Simulation summary

r2SCAN+rVV10 predicts that the platinum diselenide (0001) [P3̄m1]/Ag₂GeS₃(010) [Cmc2₁] interface has a shortest distance across of 2.60 Å and an interface dipole of -0.52 eV.
DFT (r2SCAN) gives monoclinic Sr₂RuGa₂ [C2/m, #12] an interband ε2 (3 eV) of 7.8 and an interband ε2 (5 eV) of 3.3.
r2SCAN+rVV10 gives tetragonal Li₂AgVS₄ [P4̄2m, #111] a volume of 25.2 Å³ per atom.
r2SCAN+rVV10 gives a-La₀.₅₄Hf₀.₄₆O₁.₇₃ (remark: a learned potential made the glass; this method failed its lab check; its conductivities tend to be low) a Allen-Feldman thermal conductivity (600 K) of 0.829 W/(m K).
HISS predicts that tetragonal LaSc₅Al₄ [P4/mmm, #123] has a computed band gap of 0.00 eV.
DFT (r2SCAN) predicts that tetragonal hafnium dihydride has a states at the Fermi level of 0.16 per eV per atom.
r2SCAN+rVV10 with HSE06 band edges gives a chlorine-for-sulfur substitution in orthorhombic ordered BaSe₀.₂₅S₀.₇₅ [Cmmm, #65] (crystallographic site 4e at (0.25, 0.25, 0), synthesis conditions most favoring the defect) (remark: further charges may be stable) a formation energy with Fermi level in mid gap of -1.26 eV.
DFT (r2SCAN) gives monoclinic Y₄Co₂In₅ [P2/m, #10] a states at the Fermi level of 0.52 per eV per atom.